Formula & Space group & System & Functional & Remark & Result \\
\hline
O$_6$PuRa$_2$Y & Fm$\bar{3}$m & - & r2SCAN+U & - & net moment 0.00 μB/atom \\
amorphous Si77Ti23 oxide & - & - & r2SCAN+rVV10 & a learned potential made the glass & electronic dielectric constant 2.51; static dielectric constant 5.22 \\
Mo$_2$S$_3$ deposited on Ga$_2$AsSb(001) & - & - & r²SCAN & - & interface energy 0.27 J/m² \\
Li2PuO4 & Pnma & - & r²SCAN & - & effective density of valence states at 300 K 2.2e+20 per cm³; distance to the next valence band of its spin 0.00 eV; distance to the valence top of the other spin 1.10 eV \\
TaPd2Cu & I4/mmm & (100) surface, 7.7 Å film & rev-vdW-DF2 & - & work function 4.99 eV \\
K$_3$O$_2$S$_2$V & P2$_1$/c & - & r²SCAN & - & bulk over shear modulus 1.88; longitudinal sound speed 4.07 km/s; transverse sound speed 2.27 km/s; mean sound speed 2.52 km/s; Debye temperature 261 K; minimum lattice thermal conductivity 0.58 W/(m K) \\
Mg$_{0.267}$Hf$_{0.733}$Rh & Pm$\bar{3}$m & substitutionally disordered alloy & r²SCAN & The cell didn't keep the structure that is given, since it was strained by 5%, so its values are those of a distorted form & mixing energy -124.4 meV/atom; interaction parameter -1.272 eV per shared site; density 11.96 g/cm³; volume above Vegard's law 1.2 % \\
BiCl$_6$KTl$_2$ & R3 & - & HSE & - & calculated least direct gap 4.48 eV; calculated band gap with spin-orbit coupling 3.71 eV; calculated least direct gap with spin-orbit coupling 3.72 eV \\
Ba3Hf2O7 & I4/mmm & - & G0W0@r2SCAN, before the exciton & - & calculated band gap by G0W0, before the exciton 5.71 eV \\
O$_2$Ti(B) & - & temp. 600 K & r²SCAN & - & frequency below which heat is carried in 100 nm grains (50%) 99 cm-1; frequency below which heat is carried in 100 nm grains (90%) 423 cm-1 \\
Ti2Fe2Co2GaAl & P-4m2 & - & r²SCAN & - & mean Bader charge (Ti) 1.36 e; mean Bader charge (Fe) -1.01 e; mean Bader charge (Co) -1.27 e; mean Bader charge (Ga) -0.02 e; mean Bader charge (Al) 1.85 e \\
NaCuTiS3 & Pnma & F on S's site, site 4c at 0.09 0.25 0.57, in the growth that favours it most & r2SCAN with HSE06 band edges & - & formation energy with Fermi level at valence band top (charge +1) 0.14 eV \\
AsKSnTe$_3$ & P2$_1$/m & - & r2SCAN+rVV10 & - & energy above hull 67 meV/atom; cohesive energy 2.91 eV/atom; density 5.01 g/cm³; formation energy with spin-orbit coupling -0.406 eV/atom \\
monoclinic La$_2$Si$_2$O$_7$(001)/rutile-type RuO$_2$(101) stack & - & - & r2SCAN+rVV10 & this method missed its lab check & static permittivity of the film along the normal 10.7 \\
Ba$_2$Ni$_3$O$_8$ & C2/m & - & r2SCAN+U & - & energy above hull 184 meV/atom; density 5.65 g/cm³ \\
Bi$_{10}$Ca$_2$O$_{17}$ & P1 & - & r2SCAN+rVV10 & without LO-TO splitting & top optical phonon 673 cm-1 \\
Cr$_2$MnS$_4$ & C2/m & - & r²SCAN & - & density 3.91 g/cm³; energy above competing phases 32 meV/atom; cohesive energy 4.22 eV/atom \\
CeSeF & P4/nmm & - & r²SCAN & - & mean electron mass 0.60 m_e \\
Y$_6$CmO$_{12}$ & R$\bar{3}$ & - & r²SCAN & - & electron density of states mass 3.9 m_e; effective density of conduction states at 300 K 2e+20 per cm³; distance to the next conduction band of its spin 0.00 eV; distance to the conduction bottom of the other spin 1.55 eV; hole mass 4.9 m_e; hole density of states mass 10 m_e \\
WO3 & Pbcm & - & r2SCAN's bands fitted to HSE06's (with spin-orbit coupling) & - & band gap of the bands used, in HSE06 with spin-orbit coupling 2.60 eV \\
O$_8$Sn$_3$Ti & Immm & +2% equibiaxial strain in (001) & rigid-ion Morse (force field) & - & energy relative to the unstrained cell 14.60 meV/atom; mean in-plane stress, positive in tension 9.650 GPa \\
CoNiPd$_2$ & P$\bar{6}$m2 & - & r²SCAN & - & energy of formation 0.09 eV/atom \\
Co$_3$Sc$_2$Sn & P6$_3$/mmc & - & r²SCAN & - & log moment slope with log volume 1.04; hydrostatic bulk modulus 118 GPa \\
Hf$_3$O$_8$Si & I$\bar{4}$2m & lattice fixed to that of Hf$_3$GeO$_8$ & HSE & - & lowest optical phonon at the zone centre (negative if imaginary) 80.58 cm⁻¹ \\